Computed values

InAl5P2As4 [P3m1, #156], -1.5% biaxial (0001) strain at constant perpendicular cell length
functional: GGA-PBEsol
calculated minimum direct band gap: 1.195 eV

CsAgHgSe2 [I-4m2]
functional: GGA-PBEsol
remark: doubtful: the gap is so narrow that the bands may be inverted
directionally averaged hole effective mass (harmonic mean): 0.227 m₀

BaRh4As12 [Im-3]
functional: r²SCAN
bare conduction-electron plasma energy E_p: 2.26 eV
ħω of the lowest plasmon: 18.42 eV
solar absorptance of an opaque sample: 55 %
light transmittance τ_v of a 10 nm layer: 22 %
mean interband ε″ (800–2500 nm): 14

chalcopyrite-type zinc tin phosphide, Zn_{Sn} center, at the defect's most favorable μ limit
functional: r²SCAN with HSE06 band edges
remark: further charges may be stable
energy of formation for net charge -1 with the electron chemical potential at the VBM: 1.97 eV
energy of formation for net charge -2 with the electron chemical potential at the VBM: 2.20 eV

CaSbO2Br [P21/m, #11]
functional: r²SCAN
Sb 5s orbital occupancy per atom: 1.6
mean energy of the filled antimony 5s states measured from the valence band edge: -6.32 eV
Sb 5p orbital occupancy per atom: 1.6
mean energy of the filled antimony 5p states measured from the valence band edge: -3.65 eV
O 2p orbital occupancy per atom: 5.1
mean energy of the filled oxygen 2p states measured from the valence band edge: -3.20 eV

h-thulium orthoferrite
functional: r²SCAN+U and PBEsol+U
remark: signs depend on the cell's orientation
e15 component of the piezoelectric stress tensor: 0.07 C m⁻²
e31 component of the piezoelectric stress tensor: 0.02 C m⁻²
e33 component of the piezoelectric stress tensor: -0.09 C m⁻²

strontium rhodium niobium oxide (Sr4RhNbO8) [Cmmm, #65]
functional: r²SCAN
n-type DOS effective mass: 1.5 m₀
effective conduction band density of states (300 K): 4.5e+19 cm⁻³
E_CB2 − E_CB1: 0.73 eV
m_h*: 1.9 m₀
effective hole mass for density of states calculations: 4.2 m₀
effective valence band density of states (300 K): 2.1e+20 cm⁻³

Ba2BiZnO5 [Cmc21]
functional: r²SCAN
resistivity–mean free path product along the worst axis: 915 ×10⁻¹⁶ Ω m²

TaN(11-20) (P-6m2) grown on trigonal MgAl2C2(0001)
functional: r²SCAN+rVV10
remark: this method failed a lab check: work of separation
separation work: 2.94 J/m^2

C15H9N [Fdd2, #43]
functional: r²SCAN+rVV10
m_e*: 1.50 m₀

vanadium boride (V3B2) [P4/mbm, #127], temp. 600 K
functional: r²SCAN
50% quantile of the κ_L-weighted phonon frequency distribution: 159 cm-1
90% quantile of the κ_L-weighted phonon frequency distribution: 257 cm-1

Y5S6 [C2/m], (010) surface, 11.5 Å film
functional: LDA
remark: doubtful: the average over energy may be far from the value at the Fermi level itself, and can even change the other way
near-Fermi-level density of states (DOS, window half-width ≈ 0.2 eV): 0.494 states/eV per atom

Cs2OsO2F4 [I4/mmm, #139]
functional: HSE06
calculated minimum direct band gap: 3.16 eV
calculated SOC-corrected band gap: 3.12 eV
calculated lowest direct energy gap with spin–orbit effects: 3.13 eV

Fe2Cr3Se8 [R3m]
functional: optB88-vdW
net magnetic moment μ: 0.54 Bohr magnetons per atom

intermetallic Sr2CaIr [Pnma, #62]
functional: r²SCAN
bare conduction-electron plasma energy E_p: 2.18 eV
minimum Drude plasma frequency over polarization directions: 2.09 eV
ħω of the lowest plasmon: 7.70 eV
−ε_1/ε_2 at 633 nm: 0.03
solar absorptance of an opaque sample: 49 %
light transmittance τ_v of a 10 nm layer: 35 %

iridium aluminum silicide (Ir2Al8Si) [C2/m, #12]
functional: r²SCAN
V_zz at the Si nucleus: -2.48 ×10²¹ V/m²
EFG asymmetry (Si): 0.86